DFT results

GGA-PBE predicts that rock-salt CaS in Fm-3m has a volume of the conventional unit cell of 186.8 Å³, a number of atoms in the cell of 8 and a volume per atom of 23.35 Å³.
r²SCAN predicts that tetragonal Al3NiRhPt in I4/mmm has a cell volume V (24 atoms) of 314.5 Å³.
PET-OMAD-S (machine-learned potential) predicts that cubic Ni6BBi2 in Fm-3m has a conventional cell volume (36 atoms) of 460.7 Å³.
r²SCAN predicts that hexagonal SrTe in P63/mmc has a unit cell volume of 152.6 Å³ and a number of formula units Z of 2.
r²SCAN gives Cu2Sb-type AlMnGe in P4/nmm a cell volume of 89.04 Å³ and a number of formula units Z of 2.
GGA-PBEsol predicts that hexagonal Ir3Y2Si in P63/mmc has a unit cell volume (Z = 2) of 203.9 Å³.
GGA-PBE predicts that diamond cubic Sn has a unit cell volume (8 atoms) of 295.1 Å³.
MACE-MPA-0 (machine-learned potential) gives tetragonal CdMg2P2 in P-4m2 a unit cell volume of 99.92 Å³, a number of atoms in the cell of 5 and a volume per atom of 19.98 Å³.